First-principles data

- CsGdNiO3 in Cmcm: r2SCAN+U shifted to the HSE06 gap energy at which direct absorption first reaches 1 per micrometre 3.62 eV, computed E_onset − Eg 0.15 eV, energy at which direct absorption first reaches 10 per micrometre 5.04 eV, direct absorption coefficient at 589 nm 0.00 per μm, ideal solar cell efficiency for a 0.5 μm thick absorber with direct absorption only 0.8 %
- Sr2BiVO6 in Cmc21: r2SCAN shifted to the HSE06 gap energy at which direct absorption first reaches 1 per micrometre 4.22 eV, computed E_onset − Eg 0.03 eV, energy at which direct absorption first reaches 10 per micrometre 5.13 eV, direct absorption coefficient at 589 nm 0.00 per μm, ideal solar cell efficiency for a 0.5 μm thick absorber with direct absorption only 0.0 %
- Ag2(NO3)Cl in Pnma: r2SCAN shifted to the HSE06 gap energy at which direct absorption first reaches 1 per micrometre 3.77 eV, computed E_onset − Eg 0.51 eV, energy at which direct absorption first reaches 10 per micrometre 3.97 eV, direct absorption coefficient at 589 nm 0.00 per μm, ideal solar cell efficiency for a 0.5 μm thick absorber with direct absorption only 0.3 %
- FeAl2S4 in I-42m: r2SCAN shifted to the HSE06 gap energy at which direct absorption first reaches 1 per micrometre 3.50 eV, computed E_onset − Eg 0.18 eV, energy at which direct absorption first reaches 10 per micrometre 3.90 eV, direct absorption coefficient at 589 nm 0.00 per μm, ideal solar cell efficiency for a 0.5 μm thick absorber with direct absorption only 0.9 %
- Rb3Tl3SrBr8 in R-3m: r2SCAN+rVV10 shifted to the HSE06 gap energy at which direct absorption first reaches 1 per micrometre 4.68 eV, computed E_onset − Eg 0.23 eV, energy at which direct absorption first reaches 10 per micrometre 5.16 eV, direct absorption coefficient at 589 nm 0.00 per μm, ideal solar cell efficiency for a 0.5 μm thick absorber with direct absorption only 0.0 %
- CsRb3I4 in Cmmm: r2SCAN+rVV10 shifted to the HSE06 gap energy at which direct absorption first reaches 1 per micrometre 4.93 eV, computed E_onset − Eg 0.02 eV, energy at which direct absorption first reaches 10 per micrometre 5.65 eV, direct absorption coefficient at 589 nm 0.00 per μm, ideal solar cell efficiency for a 0.5 μm thick absorber with direct absorption only 0.0 %
- CsCN3O6 in P21/c: r2SCAN shifted to the HSE06 gap energy at which direct absorption first reaches 1 per micrometre 3.64 eV, computed E_onset − Eg 0.02 eV, energy at which direct absorption first reaches 10 per micrometre 3.64 eV, direct absorption coefficient at 589 nm 0.00 per μm, ideal solar cell efficiency for a 0.5 μm thick absorber with direct absorption only 0.8 %
- K2TbTmO4 in P2/m: r2SCAN shifted to the HSE06 gap (remark: 4f levels left out) energy at which direct absorption first reaches 1 per micrometre 5.74 eV, computed E_onset − Eg 0.22 eV, energy at which direct absorption first reaches 10 per micrometre 5.92 eV, direct absorption coefficient at 589 nm 0.00 per μm, ideal solar cell efficiency for a 0.5 μm thick absorber with direct absorption only 0.0 %
- K3AuH2 in P21/m: r2SCAN+rVV10 shifted to the HSE06 gap energy at which direct absorption first reaches 1 per micrometre 3.03 eV, computed E_onset − Eg 0.11 eV, energy at which direct absorption first reaches 10 per micrometre 3.05 eV, direct absorption coefficient at 589 nm 0.00 per μm, ideal solar cell efficiency for a 0.5 μm thick absorber with direct absorption only 4.1 %
- HfO2 in P21212: r2SCAN shifted to the HSE06 gap energy at which direct absorption first reaches 1 per micrometre 6.00 eV, computed E_onset − Eg 0.23 eV, energy at which direct absorption first reaches 10 per micrometre 6.69 eV, direct absorption coefficient at 589 nm 0.00 per μm, ideal solar cell efficiency for a 0.5 μm thick absorber with direct absorption only 0.0 %
- Y3NiAlS7 in P63: r2SCAN shifted to the HSE06 gap energy at which direct absorption first reaches 1 per micrometre 3.02 eV, computed E_onset − Eg 0.10 eV, energy at which direct absorption first reaches 10 per micrometre 3.11 eV, direct absorption coefficient at 589 nm 0.00 per μm, ideal solar cell efficiency for a 0.5 μm thick absorber with direct absorption only 4.1 %
- Mg2Cd2O3(OH)2 in P-3m1: r2SCAN+rVV10 shifted to the HSE06 gap energy at which direct absorption first reaches 1 per micrometre 2.93 eV, computed E_onset − Eg 0.18 eV, energy at which direct absorption first reaches 10 per micrometre 4.34 eV, direct absorption coefficient at 589 nm 0.00 per μm, ideal solar cell efficiency for a 0.5 μm thick absorber with direct absorption only 4.3 %